Simulation summary

Ca3Rh in Cmcm | r2SCAN+rVV10 | hyperbolic bandwidth: 0.00 eV | mean imaginary dielectric constant ε₂ due to interband transitions at wavelengths of 800 to 2500 nm: 29
Fr5AgO2Te in P4/mmm | r2SCAN+rVV10 | distance between the nearest silver and oxygen atoms: 2.01 Å | distance between the nearest francium and oxygen atoms: 2.96 Å | distance between the nearest francium and tellurium atoms: 4.03 Å
K2AsOF5 in I4mm | r2SCAN | distance between the nearest arsenic and oxygen atoms: 1.66 Å | distance between the nearest arsenic and fluorine atoms: 1.80 Å | distance between the nearest potassium and oxygen atoms: 2.85 Å
Al2SbAs in P-4m2, (113) surface | r2SCAN+rVV10 | surface energy per unit area: 0.91 J/m^2
LaAlOTe2 in Pca2_1 | r2SCAN | average electron effective mass: 0.68 m_e
Ta4V2C3S3 in C2/c | r2SCAN | distance between the nearest vanadium and carbon atoms: 2.12 Å | distance between the nearest tantalum and carbon atoms: 2.15 Å | distance between the nearest vanadium and sulfur atoms: 2.54 Å
ordered Zr0.8Ti0.2N in I4/m | r2SCAN, for the best-conducting or the mean polarisation | lowest plasmon excitation energy (polarization-averaged or polarized along the best-conducting direction): 3.17 eV
Sr2TeF2 in I4/mmm, La_Sr defect, under the most favorable growth conditions for the defect | r2SCAN with HSE06 band edges | defect formation energy at the valence band maximum (q = +1): -1.61 eV | defect formation energy at the valence band maximum (q = -1): 4.24 eV
Fr2SrV4O12 in P4/mmm | r2SCAN+U | gravimetric heat capacity at constant volume (298 K): 0.387 J/(g K)
C10H6F2N4 in P-1 | r2SCAN+rVV10 | E_above_hull: 348 meV/atom | cohesive energy per atom: 5.21 eV atom⁻¹ | crystallographic density Dx: 1.68 g/cm3
Pd4Co5 in I4/mmm, NM calculation | MS-PBEl | cell volume per atom: 12.2 Å^3/atom
GaSb (gallium antimonide), Cu interstitial migration, 1+ charge state | HSE06 | Em (3D): 0.13 eV